Simulation summary

Fe₆PtPd in Cm
functional: GGA-PBEsol
conventional cell volume (48 atoms): 594.1 Å³
volume per atom: 12.38 Å³

alpha-quartz SiO₂ in P3₂21
functional: GGA-PBEsol
conventional cell volume: 115.7 Å³
number of atoms in the cell: 9

Cu5Au in Cm
functional: r²SCAN
conventional cell volume (Z = 2): 151.2 Å³
volume per atom: 12.60 Å³

AgCuSn₂ in P4/mmm
functional: HSE
conventional cell volume (4 atoms): 81.46 Å³
volume per atom: 20.37 Å³

Bi₂₄ZrSb₇S₄₈ in P1
functional: r2SCAN+rVV10
conventional cell volume (80 atoms): 2051 Å³

CaLaRh₂N₂ in P4̄m2
functional: r²SCAN
conventional cell volume: 102.8 Å³
number of atoms in the cell: 6

La₄IrPd in C2/c
functional: r²SCAN
conventional cell volume: 769.2 Å³
number of formula units Z: 4

Ba₂ZnBi₂ in Ibam
functional: r²SCAN
conventional cell volume: 759.6 Å³
number of atoms in the cell: 20